When V_S in LaSbS2Br2 in P2_1/c (4e (0.16, 0.07, 0.81)) is calculated with r²SCAN+rVV10 with HSE06 band edges (remark: further charges may be stable), the unpaired electron count at charge +2 is 0.00, the unpaired electron count at charge +1 is 1 and the unpaired electron count at charge 0 is 0.00.
We ran r²SCAN with HSE06 band edges on Eu_Zn in ZnGa4As4S in R3m and found that its unpaired electron count at charge 0 is 7.